With HSE06, we obtain for Li3SrCaPN4 in P2_1, monoclinic a volume of the conventional unit cell (20 atoms) of 242.2 Å³.
Calculations on Al3Ti8O16 in P-4m2, tetragonal with r²SCAN yield a volume of the conventional unit cell of 289.4 Å³ and a number of formula units Z of 1.
With PET-OMat-S (machine-learned potential), we obtain for AgMg3Zn2 in Amm2 a volume of the conventional unit cell (12 atoms) of 218.3 Å³ and a volume per atom of 18.19 Å³.
Calculations on V3B2 in P4/mbm, tetragonal with r²SCAN yield a volume of the conventional unit cell of 97.70 Å³, a number of atoms in the cell of 10 and a volume per atom of 9.770 Å³.
Calculations on Ag3RuCl6 in P-31c, trigonal with r2SCAN+rVV10 yield a volume of the conventional unit cell (Z = 2) of 436.6 Å³.
Calculations on KNa2Cu3P2 in R-3m, rhombohedral with HSEsol yield a volume of the conventional unit cell (hexagonal axes) of 465.8 Å³ and a number of formula units Z of 3.
Calculations on WGe2 in Fddd, orthorhombic with PBEsol yield a volume of the conventional unit cell of 359.2 Å³, a number of atoms in the cell of 24 and a volume per atom of 14.97 Å³.
With r²SCAN, we obtain for Gd2YN3 in P-3m1, trigonal a volume of the conventional unit cell of 90.90 Å³ and a number of formula units Z of 1.
With r²SCAN, we obtain for SnSi3 in Pmn21 a volume of the conventional unit cell of 186.8 Å³, a number of formula units Z of 2 and a volume per atom of 23.35 Å³.
Calculations on CdI2-type NiTe2 with r2SCAN0 yield a volume of the conventional unit cell (Z = 1) of 70.98 Å³ and a volume per atom of 23.66 Å³.
With PBE, we obtain for MnCoNi6 in P4/mmm a volume of the conventional unit cell (Z = 1) of 89.36 Å³.
With MACE-MPA-0 (machine-learned potential), we obtain for NiIn3 in P4/mmm, tetragonal a volume of the conventional unit cell (Z = 1) of 85.87 Å³.